DFT results

rhombohedral ZnMn(CO3)2 (space group R-3) | r2SCAN+U | maximum local magnetic moment: 4.31 Bohr magnetons | saturation magnetic polarisation Js: 0.00 T | energy gain of the FM state over the most stable alternative spin configuration: -1 meV per magnetic atom
orthorhombic Na2CoTe2 (space group Ibam) | r2SCAN+rVV10 | maximum local magnetic moment: 2.17 Bohr magnetons | saturation magnetic polarisation Js: 0.00 T | energy gain of the FM state over the most stable alternative spin configuration: -428 meV per magnetic atom
1T-LiTiSe2 | DFT (r2SCAN) | maximum local magnetic moment: 0.83 Bohr magnetons | saturation magnetic polarisation Js: 0.15 T | absolute value of the spin polarization at EF: 92 % | energy gain of the FM state over the most stable alternative spin configuration: 2 meV per magnetic atom
monoclinic KCuMn2O6 (space group C2/m) | r2SCAN+U (remark: the magnetic order is undecided) | maximum local magnetic moment: 2.68 Bohr magnetons | saturation magnetic polarisation Js: 0.34 T | energy gain of the FM state over the most stable alternative spin configuration: -73 meV per magnetic atom
hexagonal Zr2BiTe (space group P-6m2) | DFT (r2SCAN) | maximum local magnetic moment: 0.16 Bohr magnetons | saturation magnetic polarisation Js: 0.08 T | absolute value of the spin polarization at EF: 70 % | energy gain of the FM state over the most stable alternative spin configuration: 6 meV per magnetic atom
MnHg8O (space group C2/m) | DFT (r2SCAN) | maximum local magnetic moment: 3.76 Bohr magnetons | saturation magnetic polarisation Js: 0.00 T | absolute value of the spin polarization at EF: 0.0 % | energy gain of the FM state over the most stable alternative spin configuration: -99 meV per magnetic atom
RaBaCo2O6 (space group Pmc21) | DFT (r2SCAN) | maximum local magnetic moment: 2.75 Bohr magnetons | saturation magnetic polarisation Js: 0.00 T | energy gain of the FM state over the most stable alternative spin configuration: -291 meV per magnetic atom
orthorhombic GdIr4Zn (space group Cmmm) | DFT (r2SCAN) | maximum local magnetic moment: 7.02 Bohr magnetons | saturation magnetic polarisation Js: 0.74 T | absolute value of the spin polarization at EF: 18 % | energy gain of the FM state over the most stable alternative spin configuration: 2 meV per magnetic atom
tetragonal UNi2Si3 (space group I4/mmm) | DFT (r2SCAN) | maximum local magnetic moment: 1.98 Bohr magnetons | saturation magnetic polarisation Js: 0.00 T | absolute value of the spin polarization at EF: 0.0 % | energy gain of the FM state over the most stable alternative spin configuration: -38 meV per magnetic atom
triclinic Rb2GaCrI6 (space group P-1) | DFT (r2SCAN) | maximum local magnetic moment: 3.24 Bohr magnetons | saturation magnetic polarisation Js: 0.00 T | energy gain of the FM state over the most stable alternative spin configuration: -27 meV per magnetic atom
alpha-PbO2-type MnF2 | r2SCAN+rVV10 | maximum local magnetic moment: 4.18 Bohr magnetons | saturation magnetic polarisation Js: 0.00 T | energy gain of the FM state over the most stable alternative spin configuration: -33 meV per magnetic atom; vs experimental value: MnF2 (rutile, P42/mnm): ordered moment 4.98 μB (for Mn, extrapolated to 0 K)
monoclinic Ca2VReO6 (space group P21/c) | DFT (r2SCAN) (remark: the magnetic order is undecided) | maximum local magnetic moment: 1.01 Bohr magnetons | saturation magnetic polarisation Js: 0.00 T | absolute value of the spin polarization at EF: 0.0 %